a dielectric-dependent hybrid+SOC predicts that β-Al0.5Ga1.5O3/β-Al1.5In0.25Ga0.25O3 on β-Ga2O3(001) (remark: this method failed a lab check: barrier for holes) has a hole barrier from the first layer into the second of 0.299 eV.
a dielectric-dependent hybrid+SOC predicts that the lead titanate/Ba₀.₅Pb₀.₅Sn₀.₂₅Ti₀.₇₅O₃ heterojunction, coherently strained to (001)-oriented PbTiO₃ has a hole barrier from the first layer into the second of 0.377 eV, a calculated first layer's gap of 2.467 eV and a calculated second layer's gap of 2.797 eV.
a dielectric-dependent hybrid+SOC predicts that the strontium stannate/SrHf₀.₂₅Sn₀.₇₅O₃ heterojunction, coherently strained to (001)-oriented LaScO₃ has a hole barrier from the first layer into the second of -0.0196 eV, a calculated first layer's gap of 4.25 eV and a calculated second layer's gap of 5.29 eV.
HSE06+SOC gives Ge0.875Sn0.125/Si0.375Ge0.625 on Ge(001) a hole barrier from the first layer into the second of 0.473 eV and a calculated second layer's gap of 0.719 eV.
a dielectric-dependent hybrid+SOC gives the lanthanum scandate/SrHf₀.₅Ti₀.₅O₃ heterojunction, coherently strained to (001)-oriented PrScO₃ a hole barrier from the first layer into the second of 0.106 eV, a calculated first layer's gap of 6.182 eV and a calculated second layer's gap of 4.620 eV.
a dielectric-dependent hybrid+SOC predicts that the PbSn₀.₅Ti₀.₅O₃/potassium tantalate heterojunction, coherently strained to (001)-oriented KTaO₃ has a hole barrier from the first layer into the second of 0.827 eV, a calculated first layer's gap of 3.253 eV and a calculated second layer's gap of 3.775 eV.
HSE06+SOC gives the AlGaN (Al fraction 0.3125)/gallium nitride heterojunction, coherently strained to (0001)-oriented Al₀.₄₃₇₅Ga₀.₅₆₂₅N (remark: this method failed a lab check: barrier for holes) a hole barrier from the first layer into the second of -0.273 eV.
a dielectric-dependent hybrid+SOC predicts that the β-Al₀.₂₅In₀.₂₅Ga₁.₅O₃/β-(Al₀.₇₅In₀.₂₅)₂O₃ heterojunction, coherently strained to (010)-oriented β-Al₀.₅In₀.₅GaO₃ (remark: this method failed a lab check: barrier for holes) has a hole barrier from the first layer into the second of 0.251 eV.
a dielectric-dependent hybrid+SOC gives the lead titanate/sodium antimonate heterojunction, coherently strained to (001)-oriented SrTiO₃ a hole barrier from the first layer into the second of 1.96 eV, a calculated first layer's gap of 2.41 eV and a calculated second layer's gap of 3.31 eV.
a dielectric-dependent hybrid+SOC gives the strontium hafnate/BaHf₀.₇₅Ti₀.₂₅O₃ heterojunction, coherently strained to (001)-oriented BaHf₀.₇₅Ti₀.₂₅O₃ a hole barrier from the first layer into the second of -0.302 eV, a calculated first layer's gap of 6.382 eV and a calculated second layer's gap of 4.409 eV.
HSE06+SOC predicts that the In₀.₃₇₅Ga₀.₆₂₅P₀.₅Sb₀.₅/ZnMgSe (Zn fraction 0.0625) heterojunction, coherently strained to (110)-oriented InP has a hole barrier from the first layer into the second of 2.144 eV, a calculated first layer's gap of 0.885 eV and a calculated second layer's gap of 3.410 eV.
a dielectric-dependent hybrid+SOC gives the β-(Al0.25Ga0.75)2O3/β-(Al0.75In0.25)2O3 heterojunction, coherently strained to (010)-oriented β-(Al0.25Ga0.75)2O3 (remark: this method failed a lab check: barrier for holes) a hole barrier from the first layer into the second of 0.292 eV.
a dielectric-dependent hybrid+SOC gives the Ba₀.₅Ca₀.₅ZrO₃/SrZr₀.₂₅Ti₀.₇₅O₃ heterojunction, coherently strained to (001)-oriented NdScO₃ a hole barrier from the first layer into the second of -0.597 eV, a calculated first layer's gap of 5.509 eV and a calculated second layer's gap of 3.669 eV.
HSE06+SOC predicts that the germanium/AlGaAs (Al fraction 0.3125) heterojunction, coherently strained to (110)-oriented GaAs has a hole barrier from the first layer into the second of 0.791 eV, a calculated first layer's gap of 0.711 eV and a calculated second layer's gap of 1.719 eV.
a dielectric-dependent hybrid+SOC gives the Ba₀.₅Pb₀.₅HfO₃/lead metastannate heterojunction, coherently strained to (001)-oriented PbSnO₃ a hole barrier from the first layer into the second of -0.116 eV, a calculated first layer's gap of 4.04 eV and a calculated second layer's gap of 3.00 eV.
a dielectric-dependent hybrid+SOC gives the yttrium scandate/calcium zirconate heterojunction, coherently strained to (001)-oriented SrTiO₃ a hole barrier from the first layer into the second of 0.547 eV, a calculated first layer's gap of 6.835 eV and a calculated second layer's gap of 6.229 eV.